Calculated properties

Within MS2, orthorhombic ordered Sn0.5Si0.5O2 [Cmmm] is found to have a volume of the unit cell of 119.1 Å³ and a number of atoms in the cell of 12.
CsTl2F7 [Cmmm] was studied in r²SCAN, where its volume of the unit cell (Z = 2) equals 347.8 Å³ and its volume per atom equals 17.39 Å³.
Within HSE, tetragonal intermetallic SrIrSn [P4/nmm] is found to have a volume of the unit cell of 153.5 Å³ and a number of atoms in the cell of 6.
Within GGA-PBEsol, rhombohedral ordered Cd0.5Zn0.5O [R3m] is found to have a volume of the unit cell (hexagonal axes) of 167.8 Å³ and a number of atoms in the cell of 12.
Within GGA-PBEsol, monoclinic indium gallium antimonide In3Ga2Sb5 [C2] is found to have a volume of the unit cell of 641.6 Å³ and a number of formula units Z of 2.
Within r²SCAN, cubic niobium nickel nitride Nb4Ni2N [Fd-3m] is found to have a volume of the unit cell of 1556 Å³ and a number of formula units Z of 16.
Within r²SCAN, Pb2Sn2Se2STe [Cm] is found to have a volume of the unit cell of 469.8 Å³, a number of formula units Z of 2 and a volume per atom of 29.36 Å³.
Within GGA-PBEsol, orthorhombic intermetallic Hf2W [Cmmm] is found to have a volume of the unit cell of 227.3 Å³, a number of formula units Z of 4 and a volume per atom of 18.94 Å³.